DFT results

When NaFeW2O8 (sodium iron double tungstate) (P2/c, #13) is calculated with r2SCAN+U, the B0 is 100 GPa.
When TaVIr2Ge2 (tantalum vanadium iridium germanide) (I-42d, #122) is calculated with r2SCAN meta-GGA, the B0 is 208 GPa.